First-principles data

* Rb₂TiI₆ (rubidium titanium iodide) in P-3m1: r2SCAN+rVV10 volume of the unit cell (9 atoms) 356.4 Å³
* zinc silicon phosphide (ZnSiP$_{2}$) in #33: HSE06 volume of the unit cell (Z = 4) 304.9 Å³
* InBr in Cmcm: r²SCAN volume of the unit cell 260.3 Å³, number of formula units Z 4, volume per atom 32.54 Å³
* PbSi$_{5}$ in #156: RPBE volume of the unit cell (Z = 1) 143.4 Å³
* Li$_{2}$EuGeS$_{4}$ in #121: r²SCAN volume of the unit cell 328.8 Å³, number of atoms in the cell 16
* ZrMoS$_{4}$ in #187: PBE+D3(BJ) volume of the unit cell 116.0 Å³, number of atoms in the cell 6
* RhPdSn in #62: r²SCAN volume of the unit cell (12 atoms) 194.6 Å³, volume per atom 16.22 Å³
* SnWSe$_{5}$ in #1: r2SCAN+rVV10 volume of the unit cell 1403 Å³, number of formula units Z 8
* PbHgSeTe in #10: PBEsol volume of the unit cell (Z = 2) 223.5 Å³
* Sc$_{3}$Cu$_{4}$Ge$_{4}$ in #71: r²SCAN volume of the unit cell 346.1 Å³, number of atoms in the cell 22
* Ta$_{4}$NbMoC$_{3}$ in #156: PBEsol volume of the unit cell (9 atoms) 120.7 Å³, volume per atom 13.42 Å³
* LaScRh2Te2 in P-4m2: r²SCAN volume of the unit cell 139.4 Å³, number of formula units Z 1, volume per atom 23.23 Å³
* Ti$_{3}$AuZn$_{2}$ in #99: PET-OMat-S (machine-learned potential) volume of the unit cell (Z = 1) 97.72 Å³, volume per atom 16.29 Å³
* Ti$_{2}$W$_{4}$Tc in #139: PBEsol volume of the unit cell 213.9 Å³, number of atoms in the cell 14
* NaLa$_{16}$Cu$_{15}$O$_{16}$S$_{16}$ in #121: HSE06 volume of the unit cell (Z = 2) 2196 Å³
* KNa2YCl6 in R3: LDA volume of the unit cell (hexagonal axes, 30 atoms) 771.1 Å³
* Li$_{2}$PbGeS$_{3}$Se in #9: PBEsol volume of the unit cell (32 atoms) 674.7 Å³
* Ag16Sn7RuTe8S16 in P1: r2SCAN+rVV10 volume of the unit cell 1239 Å³, number of formula units Z 1, volume per atom 25.81 Å³
* Ir$_{2}$MnTe$_{6}$ in #12: PBEsol volume of the unit cell 417.3 Å³, number of atoms in the cell 18
* Ni$_{6}$TiGe$_{4}$ in #187: HSEsol volume of the unit cell (11 atoms) 135.2 Å³, volume per atom 12.29 Å³
* Gd$_{2}$Tl in #194: r²SCAN volume of the unit cell 174.3 Å³, number of formula units Z 2
* BaAuGa2Si in I4mm: HSE06 volume of the unit cell 220.3 Å³, number of formula units Z 2
* InGaAsBi in #25: PBE volume of the unit cell (4 atoms) 125.9 Å³
* Ti$_{8}$CN$_{2}$ in #12: r²SCAN volume of the unit cell (22 atoms) 300.1 Å³, volume per atom 13.64 Å³